We ran DFT-r2SCAN on BaGeSr (space group P4/nmm) and found that its energy of formation is -0.63 eV per atom. When CoCrPt<sub>2</sub> (space group I4/mmm) is calculated with DFT-r2SCAN, the energy of formation is -0.27 eV per atom.